DFT results

1. titanium vanadium nitride (TiV2N3) [Immm]: r2SCAN net magnetic moment 0.00 μB per formula unit
2. cesium radium chloride (CsRa2Cl5) [I4/mcm]: r²SCAN+rVV10 net moment 0.00 μB per formula unit
3. SrIrFeGe2 [F222]: LDA (remark: another spin order may be lower) total magnetic moment 0.82 μB per formula unit
4. BiNa6H2Br [P4/mmm]: r²SCAN+rVV10 net moment per formula unit 0.00 μB
5. titanium vanadium carbide (TiV2C2) [P-3m1]: r2SCAN total magnetic moment 0.00 μB/formula unit
6. niobium sulfide (NbS4) [I4/mcm]: HSEsol total magnetic moment 0.00 μB per formula unit
7. Nb-Ni-Cu compound NbNi5Cu2 [I4/mmm]: r2SCAN magnetic moment 0.77 μB/formula unit
8. BaRuF6 [R-3m]: SOGGA (remark: other calculations of this phase find no net moment) magnetic moment per formula unit 2.0 μB
9. Ag-Au-Sn compound Ag4Au4Sn [I4/mmm]: r²SCAN+rVV10 net magnetic moment 0.00 μB/formula unit
10. calcium gallium silicide (CaGaSi) [P-6m2]: r²SCAN+rVV10 net moment 0.00 μB per formula unit
11. Y3CuO [Cmcm]: PBEsol magnetic moment per formula unit 0.00 μB
12. SnTiB2Se6 [R-3]: optB88-vdW magnetic moment 0.00 μB per formula unit
13. lithium lanthanum silver phosphide (Li2LaAgP2) [P3m1]: r²SCAN+rVV10 magnetic moment 0.00 μB per formula unit
14. Ti-Cu-Zn compound Ti2CuZn3 [Pmm2]: r2SCAN net magnetic moment 0.89 μB/formula unit
15. ScBN2 [R-3m]: HSE06 net magnetic moment 0.00 μB/formula unit
16. KOsF6 [R-3]: DD-r²SCANH (remark: other calculations of this phase find no net moment) total spin moment 3.00 μB/formula unit
17. strontium iron copper phosphide (Sr2FeCuP2) [P-6m2]: WC (remark: not the ground state) total spin moment 2.56 μB per formula unit
18. BaNiS2 [Cmcm]: r²SCAN+rVV10 magnetic moment 0.00 μB per formula unit
19. magnesium vanadium oxide (MgV2O5) [Cmcm]: r²SCAN+rVV10 net moment per formula unit 0.00 μB
20. manganese telluride (MnTe) [Cmc2_1]: BLYP+U total spin moment per formula unit 0.00 μB
21. φ-In2Ag: r2SCAN magnetic moment per formula unit 0.00 μB
22. NbVRh4Sn2 [Cmmm]: WC (remark: not the ground state) net moment 1.88 μB/formula unit
23. cesium lithium phosphide (CsLi2P) [Pmmn]: r2SCAN net moment 0.00 μB/formula unit
24. Heusler MnRh2Ge: r²SCANh total magnetic moment 5.06 μB per formula unit